Computed values

| Formula | Space group | System | Method | Result | measured |
|---|---|---|---|---|---|
| CaLaH5 | R-3m | - | r2SCAN | crystal density 3.56 g cm⁻³; energy relative to competing phases 30 meV/atom; cohesive energy (E_coh) 3.18 eV atom⁻¹ | - |
| Ni2Pt3O8 | R-3m | - | r2SCAN | crystal density 8.88 g cm⁻³; energy relative to competing phases 66 meV/atom; cohesive energy (E_coh) 4.51 eV atom⁻¹ | - |
| LaB6 | Pm-3m | -2.4% biaxial strain in the (001) plane | PBEsol | crystal density 5.029 g cm⁻³; average nearest-neighbor distance ⟨dNN⟩ 1.812 Å; minimum first-shell distance around B 1.604 Å; maximum first-shell bond length around boron 1.739 Å; out-of-plane strain normal to (001) 0.275 % | unstrained LaB6 (cubic, CsCl type, Pm-3m): density = 4.72 g/cm³ |
| LiPt2In | Fm-3m | - | r2SCAN | crystal density 13.70 g cm⁻³; cohesive energy (E_coh) 4.46 eV atom⁻¹; DOS at EF 0.45 per eV per atom | - |
| YZr2Po3Te3 | P-31m | - | r2SCAN+rVV10 | crystal density 7.10 g cm⁻³; energy relative to competing phases 61 meV/atom; cohesive energy (E_coh) 4.45 eV atom⁻¹; DOS at EF 0.28 per eV per atom | - |
| gallium antimonate | P-421m | - | r2SCAN | crystal density 6.57 g cm⁻³; energy relative to competing phases -102 meV/atom; cohesive energy (E_coh) 4.59 eV atom⁻¹ | GaSbO4 (tetragonal, P42/mnm): density = 6.57 g/cm³ (powder, from lattice parameters, X-ray density) |
| BaNi2Ge2 | I4/mmm | - | r2SCAN | crystal density 6.54 g cm⁻³; energy relative to competing phases 32 meV/atom; cohesive energy (E_coh) 4.31 eV atom⁻¹; DOS at EF 0.52 per eV per atom | - |
| Pd3Bi | P63/mmc | - | r2SCAN | crystal density 12.70 g cm⁻³; energy relative to competing phases 23 meV/atom; cohesive energy (E_coh) 3.86 eV atom⁻¹; DOS at EF 0.58 per eV per atom | - |